compound; theory; result
Sb2Se3(100) grown on CaZrO3(001); r2SCAN+rVV10 with HSE06 band edges; "valence offset (film less substrate) 1.94 eV; conduction offset (film less substrate) -2.36 eV"
ZnTe(110) grown on Pb2ZrTiO6(110) [perovskite (100)]; r2SCAN+rVV10 with HSE06 band edges; valence offset (film less substrate) 1.44 eV